Calculated properties

[DFT-r2SCAN] Heusler GdAu2In: imaginary dielectric function ε2 (interband only) at 3 eV = 7.2, imaginary dielectric function ε2 (interband only) at 5 eV = 6.5
[r²SCAN+U] Tl-2212 (Tl-2212): Tl 6s PDOS per atom integrated over occupied states = 0.8, band center ε_6s − EF of occupied Tl states = -6.43 eV, Tl 6p PDOS per atom integrated over occupied states = 0.8, band center ε_6p − EF of occupied Tl states = -3.85 eV, Ba 5p PDOS per atom integrated over occupied states = 5.9, band center ε_5p − EF of occupied Ba states = -11.44 eV